Computed values

compound, symmetry, case, functional, remark, result, experiment
CdI2-type NiO₂, -, -, HSE06, -, calculated smallest valence-to-conduction band separation at the same k-point 2.75 eV, -
orthorhombic SrBr₂O₄, "Fddd, #70", -, r²SCAN, -, optical dielectric constant 3.66; lowest Γ-point optical vibrational wavenumber -41 cm^-1; highest zone-centre phonon wavenumber with the longitudinal-optical (LO) correction 737 cm^-1, -
rock salt ZrC, -, -, PBEsol, -, D(E) averaged from about 0.2 eV below to about 0.2 eV above EF 0.154 states/eV per atom; average Fermi velocity 5.583 10⁵ m/s; Voigt–Reuss–Hill shear modulus 171.1 GPa; E_Hill 413.5 GPa; elastic stiffness coefficient c11 499.3 GPa; elastic stiffness coefficient c12 105.2 GPa, "shear modulus = 170 GPa (cubic, 293 K, polycrystal average from single-crystal data), Young's modulus = 382 GPa (cubic, 293 K), C11 = 472 GPa (single crystal, 298 K, carbon-deficient, ZrC0.89 to ZrC0.94), C12 = 98.7 GPa (rock salt, single crystal)"
cubic HfRhGe, "F4̄3m, #216", -, r²SCAN, -, heat of formation -0.76 eV per atom, -
rhombohedral MoTaC₂, "R3m, #160", -, PBEsol, without LO-TO splitting, ω_max(Γ) 645 cm^-1, -
cubic MoZn₇, "Fm3̄m, #225", -, PBEsol, -, average volume per atom 14.1 Å³/atom, -
orthorhombic Li₄HgP₂, "Immm, #71", -, r2SCAN+rVV10, without LO-TO splitting, ω_max(Γ) 485 cm^-1, -
monoclinic Y₂Mn₆O₉, "C2/m, #12", "double counting: following, kelvin: 600", PBEsol+DMFT at 600 K, -, "minimum of the magnetic-ion character at the VBM and at the CBM (DMFT, 0 if gapless or if the gap is set by a wide band) 0.0 %; average long-lived magnetic moment of the Mn atoms from DMFT 4.8 μB", -
hexagonal AuAg₂In, "P6̄m2, #187", -, PBEsol, -, "frequency of the lowest Γ-point optical mode (negative values denote imaginary frequencies) 50.00 cm^-1; ρab (phonon-limited, 300 K) 6.843 μΩ cm; phonon resistivity ρph parallel to c at room temperature 6.420 μΩ cm; λe-ph 0.279; 300 K electron mean free path 18.14 nm", -
tetragonal RhCdH, "P4/mmm, #123", -, r²SCAN, -, average volume per atom 12.3 Å³/atom, -
hexagonal TaP, "P6₃/mmc, #194", -, r²SCAN, doubtful, average volume per atom 15.9 Å³/atom, -
trigonal K₂Ni₃F₉, "P3̄m1, #164", -, r2SCAN+U, -, mass density 3.90 g/cm^3; energy relative to the most stable decomposition products 43 meV per atom; N(EF) 0.14 per eV per atom, -
trigonal LuSF, "P3̄m1, #164", -, r²SCAN, -, magnetization M 0.00 μB/atom, -
trigonal GaAl₂P₂Sb, "P3m1, #156", +3% [0001] uniaxial strain, PBEsol, -, energy relative to the unstrained structure 7.991 meV per atom; uniaxial stress (tension positive) 3.765 GPa, -
Na9Sm6NbO16, P2, -, HSE06, -, mass density 5.40 g/cm^3, -
cubic Mg₂HfO₄, "Fd3̄m, #227", -, r²SCAN, -, average volume per atom 11.4 Å³/atom, -